Simulation summary

* zinc silicon tungsten oxide glass (Zn₀.₇₄Si₀.₁₄W₀.₁₂O₁.₃₈): r²SCAN+rVV10 (remark: a learned potential made the glass) dielectric constant (electronic part) 3.73, static dielectric constant ε0 12.8
* thallium nickel oxide Tl₂Ni₂O₇ (space group C2): r²SCAN+U ΔEf -0.67 eV per atom
* MnCrS4 (space group P2/m): r²SCAN+rVV10 ΔEf -0.79 eV per atom
* ZrNiCuIn intermetallic (space group F4̄3m): r2SCAN zirconium 4d density of states at the Fermi energy per eV per zirconium atom 0.66, nickel 3d density of states at the Fermi energy per eV per nickel atom 0.39, copper 3d density of states at the Fermi energy per eV per copper atom 0.13, indium 5s density of states at the Fermi energy per eV per indium atom 0.009, indium 5p density of states at the Fermi energy per eV per indium atom 0.22
* Ge₄Te₃S (space group P2/c): HSE06 + spin-orbit coupling ni(600 K) 6.6e+16 cm^-3, ni(900 K) 1.6e+18 cm^-3
* Li4FeSi2O7 (space group Cc): r²SCAN+U mean Bader atomic volume of lithium 3.0 Å^3, mean Bader atomic volume of iron 11.5 Å^3, mean Bader atomic volume of silicon 2.8 Å^3, mean Bader atomic volume of oxygen 16.1 Å^3
* strontium scandium phosphide Sr₃ScP₃ (space group P2₁/c), Li substitutional on Sr (LiSr), site 4e at 0.31 0.74 0.79: DD-RSH-CAM (3+/-) defect level above the top of the valence band 0.55 eV, (3+/-) defect level below the bottom of the conduction band 2.13 eV
* barium zinc tin sulfide Ba₂ZnSnS₅ (space group Cmc2₁): r²SCAN+rVV10 per-axis rms displacement of Ba atoms from equilibrium at 298 K 0.111 Å, per-axis rms displacement of Zn atoms from equilibrium at 298 K 0.117 Å, per-axis rms displacement of Sn atoms from equilibrium at 298 K 0.100 Å, per-axis rms displacement of S atoms from equilibrium at 298 K 0.106 Å
* Cu2ZnAs2 (space group P-421m): r²SCAN+rVV10 ρ_calc 6.67 g/cc, energy above the convex hull of competing phases 115 meV/atom, cohesive energy of the solid 3.22 eV per atom, N(EF) 0.50 per eV per atom
* Sr₃PtAl₂InGe₂ (space group Amm2): LDA (remark: doubtful: it includes the strain energy of another functional's geometry) ΔEf -0.71 eV per atom
* WPd₆Pt₂ intermetallic (space group C2/m): r2SCAN interband ε2 at 0.5 eV 116, interband ε2 at 0.75 eV 78, interband ε2 at 1 eV 70, interband ε2 at 1.25 eV 57, interband ε2 at 1.5 eV 48, interband ε2 at 2 eV 36
* cesium rubidium gold sulfide CsRb₃Au₆S₅ (space group P31m): r²SCAN+rVV10 VB1–VB2 splitting 0.00 eV
* Li2ZnSnSe4 (space group Pc), (032) surface: r²SCAN+rVV10 (remark: perhaps lowered by a distortion) specific surface energy 0.45 J m-2
* ruthenium (Ru), +2.25% shear strain between [1-100] and [0001]: PBEsol+DMFT largest lasting magnetic moment of any d shell in the paramagnetic regime 0.085 μB, max. instantaneous d moment 1.585 μB, quasiparticle mass renormalization 1.182
* AgSnTeO₆ (space group C2/c): r2SCAN (remark: without LO-TO splitting) highest optical phonon frequency at Γ 686 cm⁻¹
* Ba2Zn3GaAl4 (space group P-4m2): r2SCAN density of states at the Fermi level 0.34 per eV per atom
* YPd6O8 (space group Fm-3m): r2SCAN unscreened Drude plasma energy 1.32 eV, solar-weighted absorptance of an optically thick sample 73 %, daylight transmittance of a 10 nm film 49 %, mean ε2 over 800–2500 nm (interband only, no Drude term) 1.5
* barium yttrium oxide Ba₂Y₂O₅ (space group Pbam): DD-RSH-CAM with spin-orbit coupling calculated Eg 5.70 eV
* Cu2ZnSiTeSe3 (space group P1): r²SCANh ΔEf -0.47 eV per atom
* cesium lithium indium bromide CsLiInBr₃ (space group P2₁/m): r²SCAN+rVV10 calculated Eg 3.20 eV
* Ca₅Ag₄Zn intermetallic (space group P4/mmm): PBEsol bulk modulus B 41 GPa
* Rb2ThSnTe4 (space group P2/m): r²SCAN+rVV10 rubidium 4p occupation number per atom 6.0, occupied Rb 4p band center relative to the valence band maximum -11.50 eV, thorium 6d occupation number per atom 2.4, thorium 5f occupation number per atom 0.6, occupied Th 5f band center relative to the valence band maximum -1.38 eV, tin 5s occupation number per atom 1.9
* ZnTiSiO₅ (space group Cc): HSE06 calculated Eg (direct) 4.83 eV, calculated electronic band gap Eg with SOC included 4.80 eV
* manganese dicyanamide (MnC₄N₆) (space group P4₂/mnm): r²SCAN shifted to the HSE06 gap direct optical absorption onset E_onset at 1 μm⁻¹ 5.14 eV, calculated onset energy in excess of the band gap Eg 0.19 eV, direct optical absorption onset E_onset at 10 μm⁻¹ 5.55 eV, direct contribution to the absorption coefficient at 589 nm 0.00 per μm, theoretical maximum power conversion efficiency of a 0.5 μm thick solar cell from direct absorption 0.0 %